Crystal & Symmetry & Method & Result \\
\hline
Ag1 Au1 Ga2 O4 & C2 & r²SCAN+D3(BJ) & volume of the unit cell (16 atoms) 243.3 Å³ \\
cubic CaRuO3 & Pm-3m & GGA-PBE & volume of the unit cell 60.08 Å³; number of formula units Z 1; volume per atom 12.02 Å³ \\
Li2 S1 Se3 Tl2 & C2 & r²SCAN+rVV10 & volume of the unit cell 413.6 Å³; number of formula units Z 2 \\
Ag1 Ga1 Y4 & P4/mmm & GGA-PBEsol & volume of the unit cell 154.0 Å³; number of formula units Z 1; volume per atom 25.66 Å³ \\
C4 Hf1 Si3 & R3m & PET-OMAD-S (machine-learned potential) & volume of the unit cell (hexagonal axes) 279.8 Å³; number of atoms in the cell 24 \\
Cd1 Hg1 S3 Zn1 & Cm & PET-OMat-S (machine-learned potential) & volume of the unit cell 290.9 Å³; number of atoms in the cell 12; volume per atom 24.24 Å³ \\
Ag1 Cd2 Ga1 O4 & I$\bar{4}$2m & r2SCAN meta-GGA & volume of the unit cell (16 atoms) 237.4 Å³; volume per atom 14.84 Å³ \\
Na2NdBiS4 & P2/m & r2SCAN meta-GGA & volume of the unit cell (8 atoms) 193.5 Å³; volume per atom 24.19 Å³ \\
C1 Hf1 N1 Nb1 & P4/mmm & PET-OMat-S (machine-learned potential) & volume of the unit cell 46.42 Å³; number of formula units Z 1; volume per atom 11.60 Å³ \\
Hf2CoRh & P4/mmm & r2SCAN meta-GGA & volume of the unit cell (Z = 1) 66.36 Å³; volume per atom 16.59 Å³ \\
Cu3 Mo2 Ni3 & P$\bar{6}$m2 & MACE-MPA-0 (machine-learned potential) & volume of the unit cell 100.5 Å³; number of formula units Z 1; volume per atom 12.56 Å³ \\
Ca1 Hf5 O15 Ra4 & R$\bar{3}$m & r2SCAN meta-GGA & volume of the unit cell (hexagonal axes, Z = 3) 1105 Å³ \\
Sc2HfInC & P4/mmm & r2SCAN meta-GGA & volume of the unit cell (5 atoms) 92.30 Å³ \\
Al1 Hf1 Ni1 Ru1 & F$\bar{4}$3m & HSE06 hybrid DFT & volume of the unit cell 232.6 Å³; number of atoms in the cell 16; volume per atom 14.54 Å³ \\
B1 Ni1 Ta1 & P$\bar{3}$m1 & r2SCAN meta-GGA & volume of the unit cell 70.20 Å³; number of atoms in the cell 6; volume per atom 11.70 Å³ \\
Al7 Ga1 Pd6 Sr4 Zn2 & I$\bar{4}$2m & HSE06 hybrid DFT & volume of the unit cell 815.6 Å³; number of formula units Z 2 \\
Ru1 V4 W1 & Cmmm & HSE06 hybrid DFT & volume of the unit cell (12 atoms) 160.7 Å³; volume per atom 13.39 Å³ \\
Cd1 Se1 Te1 Zn1 & P3m1 & GGA-PBEsol & volume of the unit cell (8 atoms) 224.0 Å³; volume per atom 28.00 Å³ \\
Cu1 In4 Ir1 & P4/mmm & r2SCAN meta-GGA & volume of the unit cell (Z = 1) 126.8 Å³ \\
Al1 B3 N4 & P$\bar{6}$m2 & PBE+D3(BJ) & volume of the unit cell (Z = 1) 85.84 Å³ \\
O1 S6 Sn2 Sr2 Zn1 & P$\bar{4}$2$_1$m & PBE0 & volume of the unit cell (24 atoms) 601.2 Å³; volume per atom 25.05 Å³ \\
Au1 Pd3 & Cmmm & DFT-LDA & volume of the unit cell (Z = 2) 118.8 Å³; volume per atom 14.85 Å³ \\
bismuth tantalate (BiTaO$_4$) & I4$_1$/a & r2SCAN meta-GGA & volume of the unit cell (24 atoms) 320.9 Å³ \\
Ca2 O6 Sn1 Ti1 & P4/mmm & rigid-ion Morse (force field) & volume of the unit cell 121.5 Å³; number of formula units Z 1 \\